First-principles data

| compound | symmetry | functional | result |
|---|---|---|---|
| tetragonal intermetallic MnPd3Al2 | P4/mmm | DFT (r2SCAN) | Mn 3d contribution to N(E_F) in states per eV per Mn atom 0.22; Pd 4d contribution to N(E_F) in states per eV per Pd atom 0.20; Al 3p contribution to N(E_F) in states per eV per Al atom 0.28 |
| orthorhombic yttrium rhodium silicide (Y4Rh3Si) | Pmm2 | DFT (r2SCAN) | Y 4d contribution to N(E_F) in states per eV per Y atom 0.47; Rh 4d contribution to N(E_F) in states per eV per Rh atom 0.30; Si 3p contribution to N(E_F) in states per eV per Si atom 0.75 |
| orthorhombic intermetallic HfPd5 | Cmmm | DFT (r2SCAN) | Hf 5d contribution to N(E_F) in states per eV per Hf atom 0.29; Pd 4d contribution to N(E_F) in states per eV per Pd atom 0.19 |
| tetragonal intermetallic La2Zn3Ga4Sn | P-4m2 | DFT (r2SCAN) | Sn 5p contribution to N(E_F) in states per eV per Sn atom 0.091 |